Calculated properties

NiMnO2(OH) (Cmc21)
functional: r²SCAN+U
calculated Eg of the non-polar reference phase: 2.27 eV

Ba2Ga2SiO7 (P21)
functional: r2SCAN
calculated Eg of the non-polar reference phase: 3.77 eV

Co-1212 (Sr2YCu2CoO7)
functional: r²SCAN+U
calculated Eg of the non-polar reference phase: 0.45 eV

SrMn3O6 (Cc)
functional: r²SCAN+U
calculated Eg of the non-polar reference phase: 1.16 eV